First-principles data

## indium gallium zinc oxide (InGaZnO4) [P2/m], Vac_Ga–W_In, long-range-ordered alloy
DFT-r2SCAN results
remark: W_In–v_Ga can rearrange into a lower defect; W_In(+3) may not be converged; v_Ga(-2) can rearrange into a lower defect; v_Ga can rearrange into a lower defect
pairing energy (W_In (q = +3) + Vac_Ga (q = -2) -> (W_In-Vac_Ga) (q = +1), positive = bound): 2.43 eV

## β-Si3N4 [P63/m], Si on N's site next to a vacancy of N
DFT-r2SCAN results
pairing energy (Si_N (q = +2) + Vac_N (q = +1) -> (Si_N-Vac_N) (q = +3), positive = bound): -0.18 eV
pairing energy (Si_N (q = +1) + Vac_N (q = +1) -> (Si_N-Vac_N) (q = +2), positive = bound): -0.05 eV
pairing energy (Si_N (q = +1) + Vac_N (q = 0) -> (Si_N-Vac_N) (q = +1), positive = bound): 1.20 eV
pairing energy (Si_N (q = +1) + Vac_N (q = -1) -> (Si_N-Vac_N) (q = 0), positive = bound): 2.37 eV
pairing energy (Si_N (q = -1) + Vac_N (q = -1) -> (Si_N-Vac_N) (q = -2), positive = bound): 1.56 eV
pairing energy (Si_N (q = -1) + Vac_N (q = -2) -> (Si_N-Vac_N) (q = -3), positive = bound): 1.16 eV

## hafnon (hafnium(IV) silicate), H_i–N_O
PBE0 results
remark: N_O–H_i(-2) is lower with its parts further apart
pairing energy (N_O (q = -1) + H_i (q = -1) -> (N_O-H_i) (q = -2), positive = bound): -0.48 eV

## β-Ga2O3 [C2/m], C on O's site next to Ge on Ga's site
DFT-HSE06 results
remark: the host may rearrange around C_O–Ge_Ga(+7); C_O–Ge_Ga(+7) may not be converged; C_O(+5) may not be converged
pairing energy (C_O (q = +5) + Ge_Ga (q = +1) + h⁺ -> (C_O-Ge_Ga) (q = +7), positive = bound): -0.59 eV

## alpha-quartz silicon(IV) oxide, F_O–C_O
DFT-HSE06 results
remark: the host may rearrange around C_O–F_O(+3); C_O–F_O(+3) may not be converged
pairing energy (EF at the VBM, positive = bound): -1.23 eV

## cubic Y2O3 [Ia-3], Ca on Y's site next to a vacancy of Y
PBE0 results
remark: the host may rearrange around Ca_Y–v_Y(0); the host may rearrange around v_Y(+1)
pairing energy (Ca_Y (q = -1) + Vac_Y (q = +1) -> (Ca_Y-Vac_Y) (q = 0), positive = bound): 0.58 eV

## ordered Hf0.5Zr0.5O2 [Pc], O_i–Si_Hf, long-range-ordered alloy
DFT-r2SCAN results
remark: the host may rearrange around O_i(+2)
pairing energy (Si_Hf (q = 0) + O_i (q = +2) -> (Si_Hf-O_i) (q = +2), positive = bound): 1.45 eV

## monoclinic hafnium(IV) oxide [P2_1/c], Cu_i–Mg_Hf
DFT-HSE06 results
pairing energy (EF at midgap, positive = bound): 1.52 eV
pairing energy (EF at the CBM, positive = bound): 0.25 eV
pairing energy (neutral defects, positive = bound): 6.72 eV

## zinc-blende gallium monoarsenide [F-43m], H_i–Vac_Ga
DFT-r2SCAN results
remark: v_Ga–H_i can rearrange into a lower defect; v_Ga can rearrange into a lower defect
pairing energy (Vac_Ga (q = -2) + H_i (q = +1) -> (Vac_Ga-H_i) (q = -1), positive = bound): 1.92 eV
pairing energy (Vac_Ga (q = -3) + H_i (q = +1) -> (Vac_Ga-H_i) (q = -2), positive = bound): 2.14 eV

## monoclinic zirconium(IV) oxide [P2_1/c], Mg_Zr–C_O
PBE0 results
remark: the host may rearrange around C_O–Mg_Zr(+6); C_O–Mg_Zr(+6) may not be converged; C_O(+6) may not be converged
pairing energy (C_O (q = +6) + Mg_Zr (q = 0) -> (C_O-Mg_Zr) (q = +6), positive = bound): 1.65 eV

## hexagonal lanthanum sesquioxide, Vac_La–Ge_La
DFT-HSE06 results
remark: the host may rearrange around Ge_La–v_La(0); Ge_La–v_La can rearrange into a lower defect; the host may rearrange around v_La(-1)
pairing energy (Ge_La (q = +1) + Vac_La (q = -1) -> (Ge_La-Vac_La) (q = 0), positive = bound): 0.40 eV

## rock-salt magnesium monoxide, Sc_Mg–N_O
DFT-HSE06 results
remark: N_O(+4) may not be converged
pairing energy (EF at the VBM, positive = bound): -1.38 eV

## wurtzite GaN [P63mc], Mn on Ga's site next to interstitial Ga
DFT-r2SCAN results
remark: Mn_Ga–Ga_i(+2) has rearranged away from the named sites
pairing energy (Mn_Ga (q = -1) + Ga_i (q = +3) -> (Mn_Ga-Ga_i) (q = +2), positive = bound): 3.71 eV

## bixbyite diindium trioxide, H_i–F_i
PBE0 results
remark: F_i can rearrange into a lower defect
pairing energy (F_i (q = 0) + H_i (q = +1) -> (F_i-H_i) (q = +1), positive = bound): 0.16 eV
pairing energy (F_i (q = -1) + H_i (q = +1) -> (F_i-H_i) (q = 0), positive = bound): 0.88 eV

## 2H-aluminium nitride, S_N–O_N
PBE0 results
pairing energy (O_N (q = +1) + S_N (q = +1) -> (O_N-S_N) (q = +2), positive = bound): -0.46 eV
pairing energy (O_N (q = -1) + S_N (q = +1) -> (O_N-S_N) (q = 0), positive = bound): 1.23 eV